With rev-vdW-DF2, we obtain for 4H-SnS2 (P63mc) a volume of the conventional unit cell (Z = 2) of 138.4 Å³ and a volume per atom of 23.06 Å³.
With AM05, we obtain for tetragonal CuRh (P4/mmm) a volume of the conventional unit cell of 25.04 Å³ and a number of formula units Z of 1.
With SOGGA11, we obtain for Mg2NbIn (P4/mmm) a unit cell volume (4 atoms) of 82.58 Å³ and a volume per atom of 20.64 Å³.
Calculations on rhombohedral Ni2Ge2STe3 (R3m) with PBEsol yield a unit cell volume (hexagonal axes, 24 atoms) of 502.0 Å³.
With r2SCANh, we obtain for monoclinic CuGa15As15At (Cm) a unit cell volume (Z = 2) of 1478 Å³.
With r2SCAN+rVV10, we obtain for tetragonal Ac2MgSb4 (I-4m2) a unit-cell volume (14 atoms) of 458.2 Å³ and a volume per atom of 32.73 Å³.
With r2SCAN+rVV10, we obtain for Zr3IrTe3 (P63/m) a unit-cell volume of 413.7 Å³ and a number of atoms in the cell of 14.
Calculations on monoclinic Sc4GaN5 (C2/m) with SevenNet-0 (machine-learned potential) yield a cell volume of 222.8 Å³ and a number of formula units Z of 2.
Calculations on A15 V3Si (Pm-3n) with PBE+D3 yield a unit cell volume of 99.52 Å³ and a number of formula units Z of 2.
With HSE06+D3, we obtain for YGaO3 (P4mm) a unit cell volume of 61.38 Å³ and a number of atoms in the cell of 5.
With PBE, we obtain for antifluorite Li2S (Fm-3m) a unit cell volume of 185.3 Å³ and a number of formula units Z of 4.
With r2SCAN, we obtain for monoclinic CrMoCl6 (Cm) a unit cell volume (32 atoms) of 773.1 Å³ and a volume per atom of 24.16 Å³.
With PBEsol, we obtain for KGaOS (Pmm2) a conventional cell volume of 80.88 Å³ and a number of atoms in the cell of 4.
Calculations on α-Zn3(PO4)2 (C2/c) with PBEsol yield a volume of the conventional unit cell of 679.1 Å³ and a number of atoms in the cell of 52.
Calculations on half-Heusler LiCdP (F-43m) with r2SCAN+rVV10 yield a unit-cell volume (12 atoms) of 223.4 Å³.
Calculations on tetragonal TiCo2Ni (I-4m2) with SevenNet-l3i5 (machine-learned potential) yield a unit cell volume of 92.48 Å³, a number of formula units Z of 2 and a volume per atom of 11.56 Å³.
With HSE06+D3, we obtain for zinc blende CdTe a unit-cell volume of 267.6 Å³ and a number of formula units Z of 4.
With PET-OMAD-S (machine-learned potential), we obtain for tetragonal Zr4IrGa (I422) a volume of the unit cell (12 atoms) of 233.0 Å³ and a volume per atom of 19.41 Å³.
With r2SCAN, we obtain for monoclinic Au2Al3Si5 (P2/c) a conventional cell volume of 1535 Å³ and a number of atoms in the cell of 80.
With r2SCAN, we obtain for monoclinic SrCa4Pt2 (P2_1/m) a unit cell volume (Z = 2) of 422.9 Å³.
Calculations on monoclinic SrSn3S4 (Cm) with r2SCAN yield a unit cell volume (16 atoms) of 419.7 Å³.
Calculations on Cr2Nb4Ge5 (Ibam) with PBE yield a conventional cell volume (Z = 4) of 689.5 Å³.
Calculations on ilmenite NaSbO3 (R-3) with PBEsol yield a unit cell volume (hexagonal axes) of 394.9 Å³ and a number of atoms in the cell of 30.
With PET-OMAD-S (machine-learned potential), we obtain for zinc blende InP (F-43m) a unit cell volume (8 atoms) of 203.4 Å³.
Calculations on KVO(BO3) (P-6) with r2SCAN yield a unit cell volume of 87.29 Å³ and a number of formula units Z of 1.
With PBE, we obtain for tetragonal RbNaO (P4/nmm) a unit cell volume (Z = 2) of 113.0 Å³.
Calculations on In2BAl2P5 (I-4m2) with PBEsol yield a conventional cell volume of 404.6 Å³, a number of atoms in the cell of 20 and a volume per atom of 20.23 Å³.
With Tersoff (force field), we obtain for tetragonal BeO (P4_2/mnm) a cell volume of 63.47 Å³, a number of atoms in the cell of 8 and a volume per atom of 7.934 Å³.
Calculations on titanite-type CaSi2O5 with r2SCAN, at 300 K with vibrations yield a cell volume V (Z = 4) of 324.5 Å³ and a volume per atom of 10.14 Å³.
With r2SCAN, we obtain for rhombohedral AgThTeF3 (R3m) a volume of the unit cell (hexagonal axes) of 419.9 Å³, a number of formula units Z of 3 and a volume per atom of 23.33 Å³.
Calculations on orthorhombic RbFeHfF7 (Cmcm) with PBE+U yield a unit-cell volume of 612.8 Å³ and a number of formula units Z of 4.
Calculations on hexagonal Cu5As (P-62m) with r2SCAN yield a unit cell volume (Z = 1) of 73.68 Å³ and a volume per atom of 12.28 Å³.